First-principles data

According to DFT (PBE), AuCu3-type YSn3 has a unit cell volume (4 atoms) of 105.4 Å³ and a volume per atom of 26.36 Å³.
At the DFT (PBEsol) level, Ta2Nb4AsP5 in Imm2 shows a cell volume of 378.9 Å³ and a number of formula units Z of 2.
According to PBE+D3(BJ), CuPt-ordered Ga2AsSb has a unit-cell volume (hexagonal axes) of 310.1 Å³ and a number of formula units Z of 3.
At the vdW-DF-cx level, InGa3PSb3 in Pm shows a unit cell volume of 230.1 Å³, a number of formula units Z of 1 and a volume per atom of 28.77 Å³.
At the r2SCAN meta-GGA level, Pb3HfZr2Se9 in #156 shows a unit cell volume of 448.1 Å³, a number of formula units Z of 1 and a volume per atom of 29.87 Å³.
According to r2SCAN+rVV10, RuCu2Al3 in P4/mmm has a cell volume V of 77.97 Å³ and a number of atoms in the cell of 6.
At the PET-OMat-S (machine-learned potential) level, ZnAuAlO4 in #160 shows a cell volume (hexagonal axes, 21 atoms) of 246.1 Å³.
According to r2SCAN meta-GGA, MnNiRhSn in #216 has a volume of the conventional unit cell (Z = 4) of 234.7 Å³.
At the PET-OMat-S (machine-learned potential) level, B3N2P in I-4m2 shows a cell volume V of 92.29 Å³, a number of formula units Z of 2 and a volume per atom of 7.691 Å³.
According to r2SCANh, Bi2O3 in C2/m has a cell volume of 474.6 Å³ and a number of formula units Z of 6.
According to DFT (PBEsol), NbRu2Al in Fm-3m has a volume of the conventional unit cell of 229.8 Å³, a number of formula units Z of 4 and a volume per atom of 14.36 Å³.
According to HSE06 hybrid DFT, AuCu4Pd in #216 has a volume of the conventional unit cell (Z = 4) of 321.5 Å³.
At the DFT (PBEsol) level, K2TaBiO6 in #225 shows a cell volume V (Z = 4) of 540.6 Å³.
According to MACE-MPA-0 (machine-learned potential), Ta5Mo2 in C2/m has a conventional cell volume of 243.4 Å³ and a number of atoms in the cell of 14.
At the SevenNet-0 (machine-learned potential) level, PbSnHgSe3 in #11 shows a unit-cell volume of 373.9 Å³, a number of formula units Z of 2 and a volume per atom of 31.16 Å³.
According to r2SCAN meta-GGA, Pb3CdSn2S6 in #65 has a unit cell volume of 600.9 Å³, a number of formula units Z of 2 and a volume per atom of 25.04 Å³.
At the rVV10 level, ZrPt2Se3Te3 in P3m1 shows a cell volume of 229.5 Å³ and a number of atoms in the cell of 9.
At the r2SCAN+rVV10 level, Y2AsO4(N3) in #2 shows a unit-cell volume of 284.2 Å³ and a number of formula units Z of 2.
At the SevenNet-0 (machine-learned potential) level, NbNiCu2 in #59 (remark: doubtful: it relaxed to a cell whose proportions differ from the given one's by over 8%) shows a unit cell volume of 103.9 Å³, a number of atoms in the cell of 8 and a volume per atom of 12.99 Å³.
At the r2SCAN meta-GGA level, Ca3Cu2O4Cl2 in #139 shows a volume of the conventional unit cell (Z = 2) of 317.3 Å³.
According to SevenNet-0 (machine-learned potential), CoNiPd2Si8 in Pmmm has a volume of the unit cell (Z = 1) of 177.0 Å³ and a volume per atom of 14.75 Å³.
At the PET-OMat-S (machine-learned potential) level, W2MoSi6 in #12 shows a unit cell volume of 245.6 Å³, a number of atoms in the cell of 18 and a volume per atom of 13.64 Å³.
At the r2SCAN+rVV10 level, FeB-type LaSi shows a cell volume V of 205.0 Å³, a number of atoms in the cell of 8 and a volume per atom of 25.63 Å³.
According to r2SCAN meta-GGA, BaAg2PbSi in #107 has a unit-cell volume of 251.4 Å³ and a number of atoms in the cell of 10.